Experimentally, TiSi2 (face-centred orthorhombic, Fddd) has a Sommerfeld coefficient of 3.36 mJ/(mol K²) (single crystal, low-temperature heat capacity). Within PBEsol+DMFT, hexagonal C40 titanium disilicide (TiSi2) is found to have an electronic heat capacity coefficient γ of 3.237 mJ/(mol K²).
Within PBEsol+DMFT, tetragonal Al5Ni2TaTi2(101) surface (space group P4/mbm) (5.3 Å film) is found to have an electronic heat capacity coefficient γ of 23.10 mJ/(mol K²).
Within PBEsol+DMFT, tetragonal CoFe2LaC (space group P4/mmm) is found to have an electronic heat capacity coefficient γ of 102.55 mJ/(mol K²).
orthorhombic Ni3FeB2 (space group Fmm2) was studied in PBEsol+DMFT (remark: not the ground state), where its electronic heat capacity coefficient γ equals 22.392 mJ/(mol K²).
Within PBEsol+DMFT, cubic CuMoTi2 (space group Fm-3m) is found to have an electronic heat capacity coefficient γ of 8.020 mJ/(mol K²).
L12-ordered Pt3Co (-1% biaxial strain in the (110) plane) was studied in PBEsol+DMFT, where its electronic heat capacity coefficient γ equals 69.24 mJ/(mol K²).
tetragonal VTiGe(001) surface (space group I4/mmm) (20.8 Å film) was studied in PBEsol+DMFT, where its electronic heat capacity coefficient γ equals 7.539 mJ/(mol K²).
orthorhombic BiCoLa4Sb (space group Amm2) was studied in PBEsol+DMFT, where its electronic heat capacity coefficient γ equals 13.055 mJ/(mol K²).
Within PBEsol+DMFT, orthorhombic Al5RhNiCo2Ru (space group Amm2) is found to have an electronic heat capacity coefficient γ of 12.70 mJ/(mol K²).
tetragonal Al12Pt3Co (space group P4/mmm) was studied in PBEsol+DMFT, where its electronic heat capacity coefficient γ equals 20.78 mJ/(mol K²).
orthorhombic Ag2Ni3Rh (space group Amm2) was studied in PBEsol+DMFT, where its electronic heat capacity coefficient γ equals 92.10 mJ/(mol K²).
tetragonal PbNi2Pt (space group I-4m2) was studied in PBEsol+DMFT, where its electronic heat capacity coefficient γ equals 11.548 mJ/(mol K²).
orthorhombic Co4Rh5Ir (space group Cmmm) was studied in PBEsol+DMFT (remark: not the ground state), where its electronic heat capacity coefficient γ equals 82.14 mJ/(mol K²).
Within PBEsol+DMFT, rhombohedral NbBSe (space group R-3m) is found to have an electronic heat capacity coefficient γ of 1.764 mJ/(mol K²).
orthorhombic ordered TiI2.5Br0.5 (space group Amm2) was studied in PBEsol+DMFT, where its electronic heat capacity coefficient γ equals 26.072 mJ/(mol K²).
Within PBEsol+DMFT, monoclinic GaAl2Ru6B6 (space group C2/m) (on the lattice of Fe6Al2GaB6) is found to have an electronic heat capacity coefficient γ of 21.62 mJ/(mol K²).